Calculated properties

crystal, symmetry, theory, remark, result
Ir2ZnZr3, Pmma, r2SCAN, elastically unstable, D_calc 11.1 g/cm³
Cu2Mo3Se4, P-1, r2SCAN, -, real part of the dielectric function at 633 nm 19; imaginary relative permittivity (2nk) at 633 nm 6.7